Computed values

According to r2SCAN+rVV10, C30H28Co2N6O10 (P-1) has a modulus of elasticity in shear of 10.1 GPa, a Young's modulus of elasticity of 26.8 GPa, a Poisson ratio (ν) of 0.33, a density ρ of 1.77 g cm⁻³, a modulus of hydrostatic compression of 22.1 GPa and a universal elastic anisotropy (A_U) of 4.5.